Simulation summary

Task: estimate the rev-vdW-DF2 result for MgTe (P-3m1, no. 164).
Answer: cell volume (4 atoms) 133.3 Å³ and volume per atom 33.33 Å³